Computed values

Ba3ZnMo2O9 (space group C2) was studied in HSE06, where its magnitude of the largest Mo magnetic moment within atomic spheres equals 0.46 μB.

Within r²SCAN+rVV10, the Cmcm NbB(010)/Immm Nb3B4(001) interface is found to have a work of separation W_sep of 7.30 J m⁻², a shortest nearest-neighbor distance across the interface of 2.57 Å and a work function of NbB minus that of Nb3B4 of 0.0301 eV.

Li4Co2Si3O10 (space group C2/c) was studied in r²SCAN+U, where its bulk modulus equals 92 GPa.

Within r2SCAN, a neutral O vacancy in YP5O14 (space group C2/c) (site 8f at 0.15 0.45 0.82, O-rich) is found to have an E_form of 3.72 eV.

Within r2SCAN, ErScS3 (space group Pnma) is found to have an electron–LO-phonon coupling constant αe of 1.75, an electron polaron stabilization energy of 72 meV, a m*_pol (electron) of 1.6 m0, a Fröhlich α (holes) of 1.37, a stabilisation energy of the hole polaron of 57 meV and a polaron mass for holes of 0.78 m0.

ScRhPtCu (space group Pmmm) was studied in r2SCAN, where its V/N equals 14.7 Å³/atom.

Within r²SCAN+rVV10, the Fm-3m Ag(110)/P6/mmm YbSi2(11-20) interface is found to have a work of separation W_sep of 1.78 J m⁻² and a shortest nearest-neighbor distance across the interface of 2.42 Å.

Within r2SCAN, Zr2Ru5B2P (space group P4/mbm) is found to have a Bader volume averaged over Zr sites of 12.0 Å^3, a Bader volume averaged over Ru sites of 15.3 Å^3, a Bader volume averaged over B sites of 7.8 Å^3 and a Bader volume averaged over P sites of 13.7 Å^3.

the Cu(111)–VC(110) interface was studied in r²SCAN+rVV10, where its film–substrate separation equals 1.85 Å.

Measurements on CuWO4 (P-1) find a formation enthalpy of -1105 kJ/mol, or -1.9088 eV/atom (298 K). monoclinic wolframite-type CuWO4 was studied in r2SCAN (remark: not the ground state), where its formation energy equals -1.78 eV per atom.

Within r²SCAN+SOC, Ag2CrO2(PO4) (space group C2/m) is found to have a total spin magnetisation (μ₀M_spin) of 0.10 T.

Within r2SCAN, KNaPrTaO5 (space group P4/nmm) is found to have a mean on-site interatomic force constant (IFC) for K of 29 N/m, a mean on-site interatomic force constant (IFC) for Na of 74 N/m, a mean on-site interatomic force constant (IFC) for Pr of 198 N/m, a mean on-site interatomic force constant (IFC) for Ta of 688 N/m and a mean on-site interatomic force constant (IFC) for O of 202 N/m.

BaMg2P2 (space group I4/mmm) was studied in r2SCAN, where its first-order pressure coefficient of the electronic gap equals -37.6 meV/GPa, its calculated bandgap volume deformation potential αV equals 1.80 eV, its calculated aV (lowest direct gap) equals 1.96 eV and its bulk modulus −V(∂P/∂V) equals 47.8 GPa.

Within r2SCAN, ZrTaAl2 (space group Pnma) (remark: metallic, and in good metals electrons carry most of the heat) is found to have a bulk-to-shear modulus ratio of 1.75, a compressional wave velocity of 5.53 km/s, a transverse elastic wave velocity vt of 3.15 km/s, an average elastic wave velocity vm of 3.50 km/s, a Debye temperature (ΘD) of 395 K and a minimum lattice thermal conductivity κ_min of 0.95 W m⁻¹ K⁻¹.

Within r²SCAN+U, ZnFeRhO4 (space group Imma) is found to have a n(O 2p) per atom summed over filled states of 5.1 and an occupied O 2p band centre relative to the VBM of -4.51 eV.

YTiIr2Al(100) (space group I-4m2) (6.0 Å thick film) was studied in HSE06, where its density of states N(E) averaged over approximately EF ± 0.2 eV equals 0.288 states/eV per atom.

A neutral missing Hg atom (v_Hg) in wurtz-stannite Cu2HgSiSe4 (Hg-rich conditions) was studied in r2SCAN, where its unrelaxed formation energy E_f equals 0.96 eV and its ΔM_net equals 0.0 μB.

HfFe4P12 (space group Im-3) was studied in r2SCAN, where its Bader volume averaged over Hf sites equals 13.3 Å^3, its Bader volume averaged over Fe sites equals 9.8 Å^3 and its Bader volume averaged over P sites equals 14.7 Å^3.

Within r2SCAN, K3Lu(PO4)2 (space group P2_1/m) is found to have a K phonon band center of 135 cm^-1, a Lu phonon band center of 134 cm^-1, a P phonon band center of 644 cm^-1 and an O phonon band center of 480 cm^-1.

Si on Ga's site next to Zn on Ga's site in InGaZnO4 (space group P2/m) (an ordered alloy) was studied in r2SCAN, where its E_rel (lowest found at r = 4.51 Å, q = 0, zero at the nearest pair) equals 0.13 eV and its E_rel (lowest found at r = 4.61 Å, q = 0, zero at the nearest pair) equals 0.20 eV.

Within r²SCAN+rVV10, amorphous Sb20Ge14Se50Te16 (remark: a learned potential made the glass; this method failed its lab check; its conductivities tend to be low) is found to have a thermal conductivity (Allen-Feldman, 100 K) of 0.127 W m⁻¹ K⁻¹, a thermal conductivity (Allen-Feldman, 150 K) of 0.134 W m⁻¹ K⁻¹, a thermal conductivity (Allen-Feldman, 200 K) of 0.136 W m⁻¹ K⁻¹, a thermal conductivity (Allen-Feldman, 250 K) of 0.137 W m⁻¹ K⁻¹, a thermal conductivity (Allen-Feldman, 400 K) of 0.139 W m⁻¹ K⁻¹ and a thermal conductivity (Allen-Feldman, 500 K) of 0.139 W m⁻¹ K⁻¹.

Within WC, Rb4MoS4 (space group P-43m) (+3.6% shear deformation between [110] and [001]) is found to have a net magnetic moment μ of 0.22 μB/atom.

Within PBEsol, a neutral In antisite on the Ti site (In_Ti) in Ti3In (space group Pm-3n) (32 atoms per supercell) is found to have a density of states N(E) averaged over approximately EF ± 0.4 eV of 1.321 states/eV per atom.

CeEuAgTe3 (space group Cmcm) was studied in r²SCAN+rVV10, where its net magnetic moment μ equals 1.33 μB/atom.

Ca2BiPdO6 (space group P2_1/c) was studied in r2SCAN, where its G-modulus equals 60.4 GPa, its tensile modulus equals 159 GPa, its Poisson ratio (ν) equals 0.32, its volumetric mass density equals 6.39 g/cm^3, its bulk modulus −V(∂P/∂V) equals 145 GPa and its elastic anisotropy index Aᵁ equals 0.28.

C12H12FeO6 (space group P2_1/c) was studied in r²SCAN+rVV10, where its bulk modulus equals 32 GPa.

Within r2SCAN, SnRuSbO6 (space group P4_2nm) is found to have a nearest-neighbour Sb–O distance of 2.00 Å, a nearest-neighbour Ru–O distance of 2.02 Å and a nearest-neighbour Sn–O distance of 2.05 Å.

Within r2SCAN, Rh4ZnAl3 (space group Pmmm) is found to have an electric field gradient Vzz at Zn of 1.00 ×10²¹ V/m², an asymmetry parameter η of the Zn EFG tensor of 0.62, a magnitude of the Zn quadrupole coupling constant of 2.96 MHz and a highest-frequency Zn NQR line of 0.834 MHz.

Within r2SCAN, Pt2PdAl (space group Fmmm) is found to have an electronic DOS at the Fermi energy of 0.52 per eV per atom.

Within MACE-MPA-0+D3(BJ) (machine-learned potential), CsLiSnBr2Cl4 (space group C2) is found to have a bulk modulus of 11 GPa.

Rb3TlTe2 (space group Ibam) was studied in r²SCAN+rVV10, where its electric field gradient Vzz at Tl equals -5.91 ×10²¹ V/m², its asymmetry parameter η of the Tl EFG tensor equals 0.04, its electric field gradient Vzz at Te equals 11.3 ×10²¹ V/m² and its asymmetry parameter η of the Te EFG tensor equals 0.81.

CaLaAl3O7(100) (space group P2_1) (outermost layer Ca, subsurface a half layer of La and 2 O) was studied in r2SCAN, where its surface formation energy equals 1.44 J m⁻².